{"formula": "V3SrO7", "sg": "Pmmn, No. 59", "xc": "r2SCAN+U", "volume of the conventional unit cell [Å³]": 298.5, "number of formula units Z": 2}
{"formula": "half-Heusler PbPtHf", "xc": "rSCAN", "volume of the conventional unit cell [Å³]": 266.1, "number of formula units Z": 4}
{"formula": "SnPd2Li2", "sg": "P-3m1, No. 164", "xc": "r2SCAN", "volume of the conventional unit cell [Å³]": 91.55, "number of atoms in the cell": 5}
{"formula": "Mo36N19", "sg": "Cm, No. 8", "xc": "r2SCAN", "volume of the conventional unit cell [Å³]": 1302, "number of formula units Z": 2, "volume per atom [Å³]": 11.84}
{"formula": "CuInW2O8", "sg": "C2/c", "xc": "r2SCAN+D3(BJ)-ATM", "volume of the conventional unit cell (Z = 4) [Å³]": 551.5}
{"formula": "ZnCu2Pt2", "sg": "R-3m, No. 166", "xc": "HSE06", "volume of the conventional unit cell (hexagonal axes, 15 atoms) [Å³]": 207.0}
{"formula": "PtCoO2", "sg": "R-3m", "xc": "PET-OMat-S (machine-learned potential)", "volume of the conventional unit cell (hexagonal axes) [Å³]": 126.0, "number of formula units Z": 3, "volume per atom [Å³]": 10.50}
{"formula": "SnGeO4", "sg": "Pmmm", "xc": "PBEsol+D3(BJ)", "volume of the conventional unit cell (12 atoms) [Å³]": 132.6}
{"formula": "Cs2PbBr4", "sg": "C2/m", "xc": "PET-OMAD-S (machine-learned potential)", "volume of the conventional unit cell [Å³]": 537.5, "number of formula units Z": 2, "volume per atom [Å³]": 38.39}
{"formula": "Zr2HfN4", "sg": "Pnma, No. 62", "xc": "r2SCAN+rVV10", "volume of the conventional unit cell (Z = 4) [Å³]": 325.1, "volume per atom [Å³]": 11.61}
{"formula": "PbCaSSe", "sg": "R3m, No. 160", "xc": "PET-OMAD-S (machine-learned potential)", "volume of the conventional unit cell (hexagonal axes, Z = 3) [Å³]": 307.8}
{"formula": "lithium tetraborate (Li2B4O7)", "sg": "I4_1cd, No. 110", "xc": "B3LYP", "volume of the conventional unit cell [Å³]": 992.2, "number of formula units Z": 8, "volume per atom [Å³]": 9.540}
{"formula": "ZnNiCr8", "sg": "P4mm, No. 99", "xc": "PBE", "volume of the conventional unit cell (10 atoms) [Å³]": 120.3, "volume per atom [Å³]": 12.03}
{"formula": "Mo2AgLuO8", "sg": "P-3m1, No. 164", "xc": "r2SCAN", "volume of the conventional unit cell (12 atoms) [Å³]": 196.7, "volume per atom [Å³]": 16.39}
{"formula": "orthorhombic nickel monosilicide", "sg": "Pnma, No. 62", "xc": "PBEsol", "volume of the conventional unit cell (Z = 4) [Å³]": 94.45}
{"formula": "gamma′-tetracobalt nitride", "xc": "PBE", "volume of the conventional unit cell (Z = 1) [Å³]": 51.54}
{"formula": "Al3ScN4", "sg": "Amm2, No. 38", "xc": "PBEsol", "volume of the conventional unit cell (16 atoms) [Å³]": 182.6, "volume per atom [Å³]": 11.41}
{"formula": "Sc3YO6", "sg": "Ia-3, No. 206", "xc": "r2SCAN+rVV10", "volume of the conventional unit cell (80 atoms) [Å³]": 1003}
{"formula": "Sn2ZrN4", "sg": "P4_122, No. 91", "xc": "r2SCAN+rVV10", "volume of the conventional unit cell [Å³]": 373.0, "number of formula units Z": 4}
{"formula": "In5GeSe2S2", "sg": "C2/m", "xc": "PBEsol", "volume of the conventional unit cell (Z = 2) [Å³]": 456.2}
{"formula": "CoBe4CuO6", "sg": "P-3m1, No. 164", "xc": "r2SCAN+U", "volume of the conventional unit cell (12 atoms) [Å³]": 93.60, "volume per atom [Å³]": 7.800}
{"formula": "InAu", "sg": "Fm-3m, No. 225", "xc": "PET-OMat-S (machine-learned potential)", "volume of the conventional unit cell [Å³]": 191.4, "number of formula units Z": 4, "volume per atom [Å³]": 23.93}
{"formula": "Pd2MnZn2O8", "sg": "C2/m, No. 12", "xc": "r2SCAN+U", "volume of the conventional unit cell [Å³]": 283.7, "number of atoms in the cell": 26}
{"formula": "SnHf3", "sg": "Pm-3n, No. 223", "xc": "r2SCAN+D3(BJ)+SOC", "volume of the conventional unit cell [Å³]": 169.8, "number of atoms in the cell": 8}